Calculated properties

RPA@r2SCAN gives MgBr2 in R-3m, no. 166 a ΔH_f of -1.88 eV/atom. Experimentally, MgBr2 (CdI2 type, P-3m1) has a formation enthalpy of -1.788 eV/atom (298 K).